Simulation summary

monoclinic Al4YN5 (P21) | r2SCAN meta-GGA | mean atomic volume: 11.6 Å³/atom
dinickel silicide (101) grown on cesium peroxide (010) | r²SCAN+rVV10 | shortest interfacial contact distance: 1.63 Å | interface dipole barrier: 2.48 eV
orthorhombic Mg2AsN3 (Cmc21), magnesium vacancy (V_Mg) | r²SCAN with HSE06 band edges (remark: further charges may be stable) | acceptor ionization energy (0/1−): 1.76 eV | (0/1−) defect level below the bottom of the conduction band: 2.34 eV | (1−/2−) defect level above the top of the valence band: 1.86 eV | (1−/2−) defect level below the bottom of the conduction band: 2.24 eV
gallium arsenide (111)A with a gallium phosphide (111)B overlayer, coincidence cell 3 | r²SCAN+rVV10 with HSE06 band edges | barrier height for holes going from the film to the substrate: -0.534 eV | barrier height for electrons going from the substrate to the film: 0.373 eV
Sc4MgPtCu2 (R-3m) | r2SCAN meta-GGA | imaginary part of the dielectric constant due to interband transitions at 0.5 eV: 73 | imaginary part of the dielectric constant due to interband transitions at 0.75 eV: 42 | imaginary part of the dielectric constant due to interband transitions at 1 eV: 26 | imaginary part of the dielectric constant due to interband transitions at 1.25 eV: 20 | imaginary part of the dielectric constant due to interband transitions at 1.5 eV: 16 | imaginary part of the dielectric constant due to interband transitions at 2 eV: 13
GdAu3Al7 (R-3c) | r2SCAN meta-GGA | largest sphere-integrated spin magnetic moment: 7.13 Bohr magnetons | energy of the lowest competing magnetic order relative to the lowest altermagnetic order: -4.4 meV per magnetic atom
cubic MgS2(001) surface (Pa-3), slab thickness = 12.1 Å | HSE06 hybrid DFT | surface electron affinity: 2.63 eV
orthorhombic LiSbS2 (Pnma) | r²SCAN+D3(BJ) | heat of formation: -0.86 eV atom⁻¹
Yb2Co12P7 (P-6) | r2SCAN meta-GGA | unscreened free-electron (Drude) plasma energy: 1.36 eV | minimum unscreened plasma energy over polarizations: 1.03 eV | solar-weighted absorptance of an optically thick sample: 46 % | visible light transmittance of a 10 nm film: 23 % | average interband contribution to Im(ε) in the 800–2500 nm range: 35
monoclinic Fe3Se7 (C2/c) | HSE06 hybrid DFT | computed VBM–CBM gap: 0.61 eV
orthorhombic GaCd2AgS4 (Pmn21), nickel on the gallium site (Ni_Ga), 1-in-4 replacement | HSE06 hybrid DFT | unit-cell parameter a: 8.180 Å | lattice parameter b: 6.936 Å | length of lattice vector c: 6.628 Å | average distance from the impurity site to the 4 nearest atoms: 2.235 Å | change in average atomic volume: -0.714 %
cubic ordered InAs0.875P0.125 (F-43m) | r²SCAN+rVV10 with HSE06 band edges | p-type doping limit above the VBM: -0.54 eV | EC − EF at the n-type dopability limit: -1.15 eV
MgAuIn (P-62m) | r2SCAN meta-GGA | spectral width of the indefinite-permittivity range: 0.00 eV | average interband contribution to Im(ε) in the 800–2500 nm range: 53
cubic Y2O3 (Ia-3), fluorine–germanium complex (F_O–Ge_Y) | r2SCAN meta-GGA (remark: some electrons of F_O–Ge_Y(-4) may be the host's own; the host may rearrange around F_O–Ge_Y(-4); some electrons of Ge_Y(-3) may be the host's own) | complex binding energy (positive = bound) for F_O′ + Ge_Y′′′ → (F_O-Ge_Y)′′′′: 0.91 eV
Sr2PdGe2 (C2/m) | r2SCAN meta-GGA | mean atomic volume: 25.9 Å³/atom
triclinic C8H9NO (P-1) | r²SCAN+rVV10 | CBM effective mass: 1.80 m_0